{"compound": "Hf3TaN4", "space_group": "Pmm2", "system": "Zr substituting for Hf (site 2 of 3), 1 in 12", "method": "r²SCAN", "average DOS within approximately ±0.4 eV of the Fermi level [states/eV per atom]": 0.311}
{"compound": "Mg2PtAg3O6", "space_group": "C2/m, monoclinic", "method": "r²SCAN", "average DOS within approximately ±0.4 eV of the Fermi level [states/eV per atom]": 0.459}
{"compound": "TaFe4Zn", "space_group": "F-43m, cubic", "method": "r²SCAN", "average DOS within approximately ±0.4 eV of the Fermi level [states/eV per atom]": 0.637, "spin polarisation near the Fermi level [%]": -9.50, "maximum site-projected spin moment [Bohr magnetons]": 2.221}
{"compound": "TiFe2Al", "space_group": "P4/mmm, tetragonal", "system": "V_{Fe}⁰, 32-atom supercell", "method": "r2SCAN+rVV10", "remark": "doubtful: the cells may be in different spin or electronic states, so their differences needn't come from the stated change", "average DOS within approximately ±0.4 eV of the Fermi level [states/eV per atom]": 0.590, "spin polarisation near the Fermi level [%]": -39.00, "net spin magnetisation per cell [Bohr magnetons]": 10.47, "maximum site-projected spin moment [Bohr magnetons]": 2.085}
{"compound": "ordered Mg4.5Cd0.5Au3", "space_group": "P-6, hexagonal", "system": "short dopant–dopant distance", "method": "optB88-vdW", "average DOS within approximately ±0.4 eV of the Fermi level [states/eV per atom]": 0.304}
{"compound": "Ta5NbW3Ru3", "space_group": "Pm, monoclinic", "system": "V_{Ru}⁰ (site 1 of 3), 24-atom supercell", "method": "r²SCAN", "remark": "doubtful: the average over energy may be far from the value at the Fermi level itself, and can even change the other way", "average DOS within approximately ±0.4 eV of the Fermi level [states/eV per atom]": 0.439}
{"compound": "CuIn", "space_group": "P63/mmc, hexagonal", "method": "r²SCAN", "remark": "doubtful", "average DOS within approximately ±0.4 eV of the Fermi level [states/eV per atom]": 0.378}
{"compound": "Y5Si3", "space_group": "P63/mcm, hexagonal", "system": "Zn_{Si}, site fraction 1/12", "method": "GGA-PBEsol", "average DOS within approximately ±0.4 eV of the Fermi level [states/eV per atom]": 0.759}
{"compound": "MoO2", "space_group": "Pbcn, orthorhombic", "method": "WC", "average DOS within approximately ±0.4 eV of the Fermi level [states/eV per atom]": 0.400}
{"compound": "V2HfWS8", "space_group": "Pmm2, orthorhombic", "system": "at the lattice parameters of V2TiWS8", "method": "LDA", "average DOS within approximately ±0.4 eV of the Fermi level [states/eV per atom]": 0.546, "spin polarisation near the Fermi level [%]": 5.57, "maximum site-projected spin moment [Bohr magnetons]": 0.520}
{"compound": "SrPtPb", "space_group": "P213", "system": "-1.5% biaxial strain in the (001) plane", "method": "GGA-PBEsol", "average DOS within approximately ±0.4 eV of the Fermi level [states/eV per atom]": 0.528, "elastic strain energy [meV/atom]": 2.935, "mean biaxial stress (tension positive) [GPa]": -1.035}
{"compound": "rutile VO2", "system": "Se_{O}, 25% Se doping", "method": "rev-vdW-DF2", "average DOS within approximately ±0.4 eV of the Fermi level [states/eV per atom]": 0.553, "spin polarisation near the Fermi level [%]": 71.90, "net spin magnetisation per cell [Bohr magnetons]": 2, "maximum site-projected spin moment [Bohr magnetons]": 1.154}
{"compound": "Ni4Cu4Zn", "space_group": "I4/mmm, tetragonal", "method": "r²SCAN", "average DOS within approximately ±0.4 eV of the Fermi level [states/eV per atom]": 0.933}
{"compound": "Hf5Si4", "space_group": "P63/mcm, hexagonal", "system": "As_{Si} (8-fold site), 6.25% As doping", "method": "GGA-PBEsol", "average DOS within approximately ±0.4 eV of the Fermi level [states/eV per atom]": 0.405}
{"compound": "Cu3Ag3Sn2", "space_group": "Pmm2, orthorhombic", "system": "SL with (m, n) = (1, 1)", "method": "HSE", "average DOS within approximately ±0.4 eV of the Fermi level [states/eV per atom]": 0.223}
{"compound": "HfIn3", "space_group": "Fmmm, orthorhombic", "method": "GGA-PBEsol", "average DOS within approximately ±0.4 eV of the Fermi level [states/eV per atom]": 0.360, "maximum zone-centre vibrational frequency of the computational cell [cm-1]": 169.5}
{"compound": "Sr2Ag3AlSn4", "space_group": "P-4m2", "method": "r2SCAN+D3(BJ)-ATM", "average DOS within approximately ±0.4 eV of the Fermi level [states/eV per atom]": 0.248}
{"compound": "Hf2TaS4Se2", "space_group": "P-3m1, trigonal", "system": "P_{S} (site 2 of 2), site fraction 1/16", "method": "LDA", "average DOS within approximately ±0.4 eV of the Fermi level [states/eV per atom]": 0.284}
{"compound": "ZrOs", "space_group": "R-3m, rhombohedral", "method": "GGA-PBEsol", "average DOS within approximately ±0.4 eV of the Fermi level [states/eV per atom]": 0.235, "Hill shear modulus [GPa]": 106.2, "E_VRH [GPa]": 275.8, "elastic modulus C11 [GPa]": 364.9, "elastic modulus C12 [GPa]": 153.7, "elastic modulus C13 [GPa]": 163.7}
{"compound": "Ca4Cu", "space_group": "P-1, triclinic", "system": "B_{i}⁰, 30-atom supercell", "method": "r²SCAN", "average DOS within approximately ±0.4 eV of the Fermi level [states/eV per atom]": 0.896}
{"compound": "Ca2Pt3AlGe4", "space_group": "P-4m2", "system": "neutral Pt vacancy (5-fold site), 30-atom cell", "method": "HSE", "average DOS within approximately ±0.4 eV of the Fermi level [states/eV per atom]": 0.316}
{"compound": "LaYP2", "space_group": "P4/mmm, tetragonal", "system": "Gd_{Y}, site fraction 1/8", "method": "HSE", "average DOS within approximately ±0.4 eV of the Fermi level [states/eV per atom]": 0.056, "spin polarisation near the Fermi level [%]": 3.33, "net spin magnetisation per cell [Bohr magnetons]": 7.001, "maximum site-projected spin moment [Bohr magnetons]": 7.067}
{"compound": "Ca3YAu4", "space_group": "Im-3m, cubic", "method": "r²SCAN", "average DOS within approximately ±0.4 eV of the Fermi level [states/eV per atom]": 0.610}
{"compound": "V4W5", "space_group": "I4/mmm, tetragonal", "system": "Ti_{V}, 8.33% Ti doping", "method": "r²SCAN", "remark": "doubtful", "average DOS within approximately ±0.4 eV of the Fermi level [states/eV per atom]": 0.850}